Task: estimate the vdW-DF3-opt2 result for orthorhombic GeSe.
Answer: ρ_calc 5.42 g/cm^3 and E_hull (compound itself excluded from the hull) 8 meV atom⁻¹
In the lab, it shows a density of 5.6 g/cm³ (orthorhombic, 298 K).

Q: What does r²SCAN+rVV10 give for InMg₂NaSe₄ (I4̄2m)?
A: The electron band mass is 0.25 m₀.

Task: estimate the r2SCAN meta-GGA result for AuClO (R3̄).
Answer: constant-volume specific heat capacity at 298 K 0.249 J/(g K)

Task: estimate the r2SCAN meta-GGA result for AlHfMoNb (F4̄3m).
Answer: mean atoms-in-molecules (AIM) basin volume for Hf 14.9 Å3, mean atoms-in-molecules (AIM) basin volume for Nb 17.5 Å3, mean atoms-in-molecules (AIM) basin volume for Mo 21.7 Å3 and mean atoms-in-molecules (AIM) basin volume for Al 16.2 Å3